Computed values

MgCdZn2Si3As6S [P1]; r²SCANh; unit cell volume (Z = 1) 313.0 Å³
Cd3Zn2S4Te [R3m]; AM05; volume of the unit cell (hexagonal axes, 30 atoms) 741.9 Å³
In6As2Sb3P [Cm]; PET-OMat-S (machine-learned potential); unit cell volume 645.8 Å³; number of formula units Z 2
LiTl2InF6 (lithium thallium indium fluoride) [Fm-3m]; vdW-DF2; cell volume V (Z = 4) 648.4 Å³
CsRb2ReO4 (cesium rubidium rhenium oxide) [I-4]; r²SCAN+rVV10; volume of the conventional unit cell (Z = 2) 341.3 Å³
Bi2ZnB2O7 [Pba2]; r²SCAN; volume of the unit cell 585.1 Å³; number of atoms in the cell 48
intermetallic Zr6RhNi [Pm-3]; LDA; unit cell volume 148.5 Å³; number of atoms in the cell 8; volume per atom 18.56 Å³
FeCo4Ge3 (iron cobalt germanide) [Im-3m]; r²SCAN; volume of the unit cell (16 atoms) 188.8 Å³
CaCoGe (calcium cobalt germanide) [P4/nmm]; HSE06; cell volume 113.5 Å³; number of formula units Z 2; volume per atom 18.92 Å³
CaPtN (calcium platinum nitride) [P4_2/mmc]; optB88-vdW; cell volume V (6 atoms) 101.6 Å³
Zn2STe [P3m1]; PET-OMat-S (machine-learned potential); unit-cell volume 99.24 Å³; number of formula units Z 1; volume per atom 24.81 Å³
Ga5P3As2 [C2]; HSE06; volume of the conventional unit cell 427.3 Å³; number of formula units Z 2; volume per atom 21.37 Å³
Rb3SbF6 [R3]; r²SCAN; unit-cell volume (hexagonal axes, Z = 3) 613.2 Å³
AlP3 (aluminum phosphide) [R-3m]; GFN1-xTB (tight binding); unit-cell volume (hexagonal axes, Z = 6) 396.3 Å³
Rb2Si4O9 [P-62m]; r²SCAN+rVV10; unit cell volume (Z = 3) 822.6 Å³
InAlPAs [R3m]; GGA-PBE; conventional cell volume (hexagonal axes) 598.3 Å³; number of formula units Z 6
SnTiO2S2 [Cmmm]; MACE-MPA-0 (machine-learned potential); cell volume V (12 atoms) 192.6 Å³
Sn2FeNbO6 (tin iron niobium oxide) [P4/mmm]; MACE-MPA-0 (machine-learned potential); unit-cell volume 132.0 Å³; number of formula units Z 1
PtP2 [C2/c]; GGA-PBEsol; volume of the unit cell 198.5 Å³; number of atoms in the cell 12
intermetallic MgRh2Al [P4/mmm]; r²SCAN; unit cell volume (Z = 1) 55.84 Å³
ScAlO3 perovskite [Pnma]; MACE-MPA-0 (machine-learned potential); unit-cell volume (20 atoms) 190.9 Å³
Cu2HgGeS2Te2 [Fmm2]; HSE06; volume of the unit cell 782.0 Å³; number of atoms in the cell 32
intermetallic In4Sn2GaBi [P-4m2]; GGA-PBEsol; volume of the unit cell (8 atoms) 205.8 Å³; volume per atom 25.73 Å³
CaRhSi (calcium rhodium silicide) [P4/nmm]; r²SCAN; unit cell volume 117.6 Å³; number of atoms in the cell 6